First-principles data

PBEsol run on cubic rubidium sulphide, [001] axis strained uniaxially by +1.5% finished: longitudinal wave speed cL in a polycrystal = 3.083 km s⁻¹, vt (polycrystal) = 1.638 km s⁻¹, Debye temperature (elastic) = 162.8 K